Calculated properties

When Ni₂ScSi₂ (#139) is calculated with PBE, from the Fermi surface, the mean intraband plasma frequency is 4.92 eV.
We ran r2SCAN+rVV10, from the Fermi surface on B₄Ir₂NdRu₂ (#110) and found that its mean intraband plasma frequency is 2.37 eV.
When BaPPt (#194) is calculated with r2SCAN, from the Fermi surface, the mean intraband plasma frequency is 4.65 eV.
We ran r2SCAN, from the Fermi surface on Fe₂MnPd (#225) and found that its mean intraband plasma frequency is 5.82 eV.
We ran PBE, from the Fermi surface on WC-type CRe and found that its mean intraband plasma frequency is 7.19 eV.
We ran r2SCAN+rVV10, from the Fermi surface on Ca₃Ga₂Zn₂ (#71) and found that its mean intraband plasma frequency is 4.12 eV.
When Mo₆NaS₈ (#148) is calculated with r2SCAN, from the Fermi surface, the mean intraband plasma frequency is 1.80 eV.
When Mo₂Pb₂PdSe₄ (#164) is calculated with r2SCAN+rVV10, from the Fermi surface, the mean intraband plasma frequency is 3.79 eV.
When KP₂Pt₄ (#65) is calculated with r2SCAN, from the Fermi surface, the mean intraband plasma frequency is 3.16 eV.
We ran r2SCAN, from the Fermi surface on Be₈Ni₄Sc (#139) and found that its mean intraband plasma frequency is 5.25 eV.
We ran PBEsol, from the Fermi surface on Ge₃Ru₂Sc₃ (#63) and found that its mean intraband plasma frequency is 2.12 eV.
When VPt3 (Pm-3m) is calculated with r2SCAN, from the Fermi surface, the mean intraband plasma frequency is 4.63 eV.
We ran r2SCAN+rVV10, from the Fermi surface on Hf2TaTe2 (I4/mmm) and found that its mean intraband plasma frequency is 3.58 eV.
We ran r2SCAN+rVV10, from the Fermi surface on CsCl-type CaTl (Pm-3m) and found that its mean intraband plasma frequency is 6.85 eV.
We ran r2SCAN, from the Fermi surface on CaPtCd (Pnma) and found that its mean intraband plasma frequency is 4.44 eV.
When C₂I₂Ir₂La₃ (#71) is calculated with r2SCAN+rVV10, from the Fermi surface, the mean intraband plasma frequency is 3.92 eV.